Within r2SCAN+U, LiFe2F6 in No. 143 is found to have a density of 3.77 g/cm³ and an energy above competing phases of 27 meV/atom.
Within PBE, K2PtP2 in No. 63 is found to have a density of 4.36 g/cm³, an energy above competing phases of 210 meV/atom, a cohesive energy of 3.19 eV/atom and a states at Fermi level of 0.66 per eV per atom.
Within r2SCAN, Rb2Te3 in No. 71 is found to have a density of 4.56 g/cm³, an energy above competing phases of 7 meV/atom and a cohesive energy of 2.53 eV/atom.
Within PBEsol, wurtzite ZnSe in P63mc is found to have a density of 5.337 g/cm³, a mean distance to the nearest neighbour of 2.442 Å, a lattice constant a of 3.982 Å, a lattice constant c of 6.542 Å and a mean distance from the Se site to its 4 nearest neighbours of 2.443 Å. Experiment gives it a density of 5.26 g/cm³ (wurtzite, 300 K) and a = 4.003, c = 6.54 Å (wurtzite).
Within PBE, TiIrAl in No. 194 is found to have a density of 9.85 g/cm³, an energy above competing phases of -7 meV/atom, a cohesive energy of 6.14 eV/atom and a states at Fermi level of 0.64 per eV per atom.
AgPtF6 in No. 2 was studied in r2SCAN+rVV10, where its density equals 6.59 g/cm³, its energy above competing phases equals -71 meV/atom and its cohesive energy equals 3.31 eV/atom.
Ru2ZrIn in No. 225 was studied in r2SCAN, where its density equals 10.10 g/cm³, its cohesive energy equals 5.62 eV/atom and its states at Fermi level equals 0.98 per eV per atom.
Mg3In2As4 in No. 111 was studied in rev-vdW-DF2, where its density equals 4.22 g/cm³ and its states at Fermi level equals 0.043 per eV per atom.